First-principles data

With r2SCAN+rVV10 with HSE06 band edges, we obtain for a cadmium vacancy in greenockite (cadmium sulfide) (in the growth that favours it most) a formation energy (charge -2, Fermi level at VBM) of 4.50 eV.